Computed values

Q: What does r2SCAN with spin–orbit coupling give for CaSrBaSeO6 (space group F-43m, no. 216)?
A: The valence split off energy is 0.019 eV, the valence spin splitting is 0.00 meV and the conduction spin splitting is 0.00 meV.

Q: What does r2SCAN with spin–orbit coupling give for rock-salt BaO (space group Fm-3m)?
A: The valence split off energy is 0.25 eV, the valence spin splitting is 0.00 meV, the valence spin splitting coefficient α is 0.00 eV Å, the conduction spin splitting is 0.00 meV and the conduction spin splitting coefficient α is 0.00 eV Å.

Task: estimate the r2SCAN with spin–orbit coupling result for Ga2ZnSeS3 (space group P1, no. 1).
Answer: valence split off energy 0.16 eV, valence spin splitting 0.00 meV, valence spin splitting coefficient α 0.10 eV Å, conduction spin splitting 0.00 meV and conduction spin splitting coefficient α 0.10 eV Å

Task: estimate the r2SCAN with spin–orbit coupling result for Na2Sr3ThS6 (space group C2/m).
Answer: valence split off energy 0.11 eV, valence spin splitting 0.00 meV, valence spin splitting coefficient α 0.00 eV Å, conduction spin splitting 0.00 meV and conduction spin splitting coefficient α 0.00 eV Å

Task: estimate the r2SCAN with spin–orbit coupling result for silver copper tantalum telluride (Ag2CuTaTe4) (space group P-42m, no. 111).
Answer: valence split off energy 0.29 eV, valence spin splitting 0.00 meV, valence spin splitting coefficient α 0.22 eV Å, conduction spin splitting 75 meV and conduction spin splitting coefficient α 0.58 eV Å

Task: estimate the r2SCAN with spin–orbit coupling result for MgSiAsP (space group I2_12_12_1, no. 24).
Answer: valence split off energy 0.18 eV, valence spin splitting 0.00 meV, valence spin splitting coefficient α 0.15 eV Å and conduction spin splitting 0.00 meV

Q: What does r2SCAN with spin–orbit coupling give for lanthanum rhodium fluoride (LaRhF6) (space group R-3, no. 148)?
A: The valence split off energy is 0.23 eV, the valence spin splitting is 0.00 meV, the valence spin splitting coefficient α is 0.00 eV Å, the conduction spin splitting is 0.00 meV and the conduction spin splitting coefficient α is 0.00 eV Å.

Task: estimate the r2SCAN with spin–orbit coupling result for YSeBr (space group Pmmn, no. 59).
Answer: valence split off energy 0.42 eV, valence spin splitting 0.00 meV, valence spin splitting coefficient α 0.00 eV Å, conduction spin splitting 0.00 meV and conduction spin splitting coefficient α 0.00 eV Å

Q: What does r2SCAN with spin–orbit coupling give for SnBe2GeAs4 (space group I-4, no. 82)?
A: The valence split off energy is 0.32 eV, the valence spin splitting is 0.00 meV, the valence spin splitting coefficient α is 0.08 eV Å and the conduction spin splitting is 1 meV.

Q: What does r2SCAN with spin–orbit coupling give for Rb6OSI2 (space group Fm-3m, no. 225)?
A: The valence split off energy is 0.014 eV, the valence spin splitting is 0.00 meV, the valence spin splitting coefficient α is 0.00 eV Å, the conduction spin splitting is 0.00 meV and the conduction spin splitting coefficient α is 0.00 eV Å.

Task: estimate the r2SCAN with spin–orbit coupling result for ZrFeIrAl (space group F-43m).
Answer: valence split off energy 0.15 eV, valence spin splitting 15 meV and conduction spin splitting 0.00 meV

Q: What does r2SCAN with spin–orbit coupling give for rubidium iridium hydride (Rb3IrH6) (space group Fm-3m, no. 225)?
A: The valence split off energy is 0.62 eV, the valence spin splitting is 0.00 meV, the valence spin splitting coefficient α is 0.00 eV Å, the conduction spin splitting is 0.00 meV and the conduction spin splitting coefficient α is 0.00 eV Å.

Task: estimate the r2SCAN with spin–orbit coupling result for lanthanum zinc gallium selenide (La3ZnGaSe7) (space group P6_3, no. 173).
Answer: valence split off energy 0.42 eV, valence spin splitting 13 meV, valence spin splitting coefficient α 0.24 eV Å and conduction spin splitting 6 meV